[SOGGA] ordered In0.25Ga0.5Al0.25As (Pmm2), (100) biaxial strain, ε∥ = +2.4%, ε⊥ = 0: lowest optical phonon at the zone centre (negative if imaginary) = 52.24 cm⁻¹
[r2SCAN+rVV10 shifted to the HSE06 gap] TeSe2 (R-3m): refractive index at 589 nm (across c) = 5.72, refractive index at 589 nm (along c) = 5.38
[TASK] Sb2SO6 (Ccce): calculated smallest direct gap = 2.718 eV
[r2SCAN + SOC] Cu2MnInS4 (I-42m): orbital moments (spins along c, Cu) = 0.023 μB, orbital moments (spins along c, S) = -0.002 μB, orbital moments (spins along a, Cu) = 0.026 μB, orbital moments (spins along a, S) = -0.002 μB
[HSE06] CaSnSSe (Pmm2): calculated band gap = 0.34 eV
[r2SCAN] Ta5Ga3 (I4/mcm): mean Bader charge (Ta) = 0.59 e, mean Bader charge (Ga) = -0.98 e
[TM] LaAgMg3In2 (P-4m2): calculated band gap = 0.00 eV
[r2SCAN] ordered CsHg0.5Zn1.5F6 (C2/m): states at Fermi level with spin-orbit coupling = 0.22 per eV per atom